DFT results

Calculations on FeOCl-type zirconium nitride bromide (ZrNBr) with r²SCAN+rVV10 yield a vibrational entropy (50 K) of 11.1 J/(mol K), a vibrational entropy (100 K) of 28.8 J/(mol K), a vibrational entropy (200 K) of 59.1 J/(mol K), a vibrational entropy (298 K) of 81.9 J/(mol K), a vibrational entropy (600 K) of 128.7 J/(mol K) and a vibrational entropy (1000 K) of 165.3 J/(mol K).
With r²SCAN+rVV10, we obtain for the cesium gadolinium mercury selenide CsGdHgSe3 [Cmcm] a vibrational entropy (50 K) of 58.8 J/(mol K), a vibrational entropy (100 K) of 130.2 J/(mol K), a vibrational entropy (200 K) of 222.6 J/(mol K), a vibrational entropy (298 K) of 280.2 J/(mol K), a vibrational entropy (600 K) of 383.4 J/(mol K) and a vibrational entropy (1000 K) of 459.6 J/(mol K).
With r²SCAN+rVV10, we obtain for kesterite AgCuZnSnSe4 a vibrational entropy (50 K) of 57.6 J/(mol K), a vibrational entropy (100 K) of 134.4 J/(mol K), a vibrational entropy (200 K) of 248.8 J/(mol K), a vibrational entropy (298 K) of 323.2 J/(mol K), a vibrational entropy (600 K) of 459.2 J/(mol K) and a vibrational entropy (1000 K) of 560.8 J/(mol K).
Calculations on the barium strontium iridium oxide Ba2SrIrO6 [C2/m] with r2SCAN yield a vibrational entropy (50 K) of 34 J/(mol K), a vibrational entropy (100 K) of 94 J/(mol K), a vibrational entropy (200 K) of 195 J/(mol K), a vibrational entropy (298 K) of 272 J/(mol K), a vibrational entropy (600 K) of 428 J/(mol K) and a vibrational entropy (1000 K) of 551 J/(mol K).